Simulation summary

Crystal	Symmetry	System	Theory	Remark	Result
ZrRuCo2B	P4/mmm	neutral Ru-on-Co antisite, 30-atom cell, from the pure elements	BEEF-vdW	doubtful: it includes the strain energy of another functional's geometry	ΔEf 0.12 eV
niobium silicide (Nb2Si)	I4/mcm	-	r2SCAN	-	cell volume per atom 16.3 Å³/atom
barium indium germanide (BaIn3Ge)	I4mm	-	r2SCAN	-	plasma frequency 4.12 eV; vF,rms 8.99 ×10⁵ m/s; resistivity–mean free path product (ρλ) 28.5 ×10⁻¹⁶ Ω m²; lowest Drude plasma frequency 1.75 eV; largest principal plasma frequency 4.89 eV; figure of merit ρλ along the optimal transport axis 21.0 ×10⁻¹⁶ Ω m²
zinc chromium vanadium oxide (ZnCr2VO6)	P1	-	r2SCAN+U and HSE06	-	highest polar longitudinal optical phonon frequency 777 cm⁻¹